Co3ScB2 in P6/mmm; HSE06 (remark: doubtful: it relaxed to a cell whose proportions differ from the given one's by over 8%); cell volume (6 atoms): 59.49 Å³; volume per atom: 9.916 Å³
Al4AgRhY2 in Amm2; AM05; cell volume: 300.2 Å³; number of atoms in the cell: 16
WC-type TaN; PET-MAD-S 1.6 (machine-learned potential); cell volume: 21.47 Å³; number of atoms in the cell: 2
LuLaS3 in Pnma; PBEsol; cell volume (Z = 4): 469.4 Å³
Sn7Pb2Te10 in P4/mmm; r2SCAN+rVV10; cell volume: 1249 Å³; number of formula units Z: 2
Sn4CuNi in P4/mmm; MACE-MPA-0 (machine-learned potential); cell volume: 132.9 Å³; number of atoms in the cell: 6
ZnCuAuTi in F-43m; PET-OMat-S (machine-learned potential); cell volume: 241.3 Å³; number of atoms in the cell: 16; volume per atom: 15.08 Å³
CdZnTe2 in P-4m2; r2SCAN+rVV10; cell volume (4 atoms): 124.9 Å³
TiN in P-6m2; MACE-MPA-0 (machine-learned potential); cell volume (2 atoms): 19.54 Å³
Al3FeNb2 in P4_332; r²SCAN; cell volume (24 atoms): 361.9 Å³
Cu4CaP2 in P4_2/mnm; PBEsol; cell volume: 193.0 Å³; number of formula units Z: 2
L10 PtV; OFR2; cell volume (2 atoms): 27.70 Å³
TiTaCo6 in Fm-3m; PET-OMat-S (machine-learned potential); cell volume: 376.0 Å³; number of formula units Z: 4
W3Al in P4/mmm; r²SCAN; cell volume: 62.01 Å³; number of formula units Z: 1
K2HgSnTe4 in I-42m; r2SCAN+rVV10; cell volume: 540.0 Å³; number of formula units Z: 2
Mo5W in P-3m1; PBEsol; cell volume: 92.32 Å³; number of formula units Z: 1
Au2MnBa in P4/mmm; PBE; cell volume (4 atoms): 94.03 Å³
ScYN2 in Pmmm; SevenNet-l3i5 (machine-learned potential); cell volume: 158.7 Å³; number of atoms in the cell: 12
CoPO3F·3H2O in P-1; r2SCAN+U+rVV10; cell volume: 262.2 Å³; number of atoms in the cell: 30
In3CuZr2 in Cm; r²SCAN; cell volume (Z = 2): 246.0 Å³; volume per atom: 20.50 Å³
PbIBr2 in C2/m; r2SCAN+D3(BJ); cell volume (16 atoms): 706.2 Å³
B33 NiZr; r2SCAN+D4; cell volume (Z = 4): 131.6 Å³
spinel Cr2FeS4; PBE+D3 (remark: D3 may have made this false); cell volume (Z = 8): 969.9 Å³
ZnAg2SiS4 in I-42m; HSE06; cell volume: 336.4 Å³; number of formula units Z: 2
FrAgF3 in I4/mcm; r²SCAN; cell volume (Z = 4): 371.8 Å³; volume per atom: 18.59 Å³
Bi2RuHf6 in P-62m; r²SCAN; cell volume (9 atoms): 196.4 Å³
Zr4WC5 in R-3m; r²SCAN; cell volume (hexagonal axes): 373.0 Å³; number of formula units Z: 3
WNbS5 in Pmn2_1; r2SCAN+rVV10; cell volume: 857.2 Å³; number of atoms in the cell: 42
CaRaBaTeO6 in F-43m; r²SCAN; cell volume: 606.4 Å³; number of formula units Z: 4
NiPt8 in I4/mmm; PET-OMat-S (machine-learned potential); cell volume: 272.5 Å³; number of atoms in the cell: 18
Rh5RuTi2 in I4/mmm; r²SCAN; cell volume: 224.0 Å³; number of formula units Z: 2; volume per atom: 14.00 Å³
Mg2HfGeO6 in R3; MACE-MPA-0 (machine-learned potential); cell volume (hexagonal axes, 30 atoms): 326.4 Å³